DFT results

DFT-PBE run on Se (space group Pm-3m) finished: unit cell volume (1 atom) = 22.70 Å³
DFT (r2SCAN) run on Sr₅Sm₂O₈ (space group P3̄m1) finished: unit cell volume = 258.9 Å³, number of formula units Z = 1
DFT (LDA) run on hexagonal sodium antimonide (space group P6₃/mmc) finished: unit cell volume (8 atoms) = 217.6 Å³, volume per atom = 27.20 Å³
r²SCAN+rVV10 run on K₃Cu₃As₂ (space group R3̄m) finished: unit cell volume (hexagonal axes, 24 atoms) = 571.7 Å³